First-principles data

When C₄Si₃Zr [P-4m2, No. 115] is calculated with DFT-PBEsol (remark: doubtful: the cell is unstable against strain in DFT), the c11 is 403.3 GPa, the c12 is 40.18 GPa, the c13 is 131.4 GPa, the c33 is 330.1 GPa and the c44 is -61.73 GPa.

When TiFePb2O6 [Fm-3m] is calculated with SevenNet-0 (machine-learned potential), the c11 is 85.77 GPa, the c12 is 124.1 GPa and the c44 is 60.09 GPa.

When GeZn₃ [Pm-3m, No. 221] is calculated with PET-OMAD-S (machine-learned potential), the c11 is 104.2 GPa, the c12 is 61.72 GPa and the c44 is -3.16 GPa.

When Ag₄Ca₂Ga₃Mg [P-4m2, No. 115] is calculated with PET-OMat-S (machine-learned potential) (remark: doubtful: it relaxed to a cell whose proportions differ from the given one's by over 8%), the c11 is 52.21 GPa, the c12 is 52.67 GPa, the c13 is 49.70 GPa, the c33 is 81.25 GPa and the c44 is 18.19 GPa.

We ran DFT-PBEsol on O₃SrTi [R-3c, No. 167] (remark: doubtful: the cell is unstable against strain in DFT) and found that its c11 is -203.3 GPa, its c12 is 658.6 GPa, its c13 is 105.3 GPa, its c33 is 318.9 GPa and its c44 is -218.3 GPa.

When HfNi2As2 [I4/mmm] is calculated with PET-OMat-S (machine-learned potential), the c11 is 207.0 GPa, the c12 is 124.0 GPa, the c13 is 134.8 GPa, the c33 is 150.7 GPa and the c44 is -6.09 GPa.

When Al₄Mo [I4/m, No. 87] is calculated with hybrid DFT (HSE06) (remark: doubtful: the cell is unstable against strain in DFT), the c11 is 72.58 GPa, the c12 is 229.2 GPa, the c13 is 89.25 GPa, the c33 is 220.5 GPa and the c44 is 32.17 GPa.

When tetragonal BH₄Na [P4₂/nmc, No. 137] is calculated with rVV10 (remark: in the model cell's axes, which needn't be the real crystal's), the c11 is 44.8 GPa, the c12 is 10.5 GPa, the c13 is 13.2 GPa, the c33 is 48.9 GPa, the c44 is 9.3 GPa and the c66 is 9.1 GPa.

We ran revTPSS on CoF2 [P42/mnm] (remark: from a calculation that gave no moduli) and found that its c11 is 95.8 GPa, its c12 is 115 GPa, its c13 is 91.7 GPa, its c33 is 198 GPa, its c44 is 35.5 GPa and its c66 is 83.8 GPa.

We ran BLYP on matlockite-type BrFPb (remark: it relaxed far from the starting structure; from a calculation that gave no moduli) and found that its c11 is 33.3 GPa, its c12 is 9.7 GPa, its c13 is 0.0 GPa, its c33 is 0.0 GPa, its c44 is 0.0 GPa and its c66 is 10.5 GPa.

We ran SevenNet-l3i5 (machine-learned potential) on L21 Au₂InMn and found that its c11 is 95.47 GPa, its c12 is 99.25 GPa and its c44 is 11.03 GPa.

We ran SevenNet-0 (machine-learned potential) on Pd2AuSn [Fm-3m] and found that its c11 is 125.5 GPa, its c12 is 132.8 GPa and its c44 is 20.28 GPa.

When AsCuNa₂S₄ [I-42m, No. 121] is calculated with DFT-PBEsol (remark: doubtful: the cell is unstable against strain in DFT), the c11 is 53.13 GPa, the c12 is 42.10 GPa, the c13 is 30.28 GPa, the c33 is 76.97 GPa and the c44 is -6.19 GPa.